Simulation summary

| Compound | Space group | Theory | Remark | Result |
|---|---|---|---|---|
| ordered Ba0.75Ca0.25Te | #123 | PET-OMAD-S+D3(BJ) (machine-learned potential) | - | unit cell volume (8 atoms) 302.0 Å³ |
| SnLaF | #129 | r2SCAN | - | unit cell volume (Z = 2) 151.0 Å³ |
| SnGeSi4P8 | #6 | PBE | - | unit cell volume 307.0 Å³; number of formula units Z 1; volume per atom 21.93 Å³ |
| Ti2BBi2 | #194 | PBE | - | unit cell volume 224.4 Å³; number of atoms in the cell 10 |
| GaInSSe | #187 | PET-OMat-S+D3(BJ) (machine-learned potential) | - | unit cell volume 202.1 Å³; number of formula units Z 2 |
| Ga7Sb4As3 | #160 | LDA | - | unit cell volume (hexagonal axes, Z = 3) 1077 Å³; volume per atom 25.65 Å³ |
| Sb4O5Br2 | #14 | r2SCAN+rVV10 | - | unit cell volume (22 atoms) 451.7 Å³ |
| Co4VHf3 | #123 | r2SCAN | doubtful | unit cell volume 119.4 Å³; number of atoms in the cell 8 |
| LaAg | Cmcm | r2SCAN | - | unit cell volume (Z = 4) 229.8 Å³; volume per atom 28.73 Å³ |
| C2H7As | #36 | r2SCAN+D4 | - | unit cell volume (Z = 4) 446.0 Å³ |
| KSbP2S6 | #4 | r2SCAN | - | unit cell volume (20 atoms) 513.4 Å³ |
| niobium monoarsenide | #109 | r2SCAN | - | unit cell volume 140.5 Å³; number of atoms in the cell 8; volume per atom 17.56 Å³ |